Computed values

CaFeOSe (Pnma) by DFT-r2SCAN => elastic constant (C44) 43.1 GPa, elastic constant (C55) 23.9 GPa, elastic constant (C66) 25.3 GPa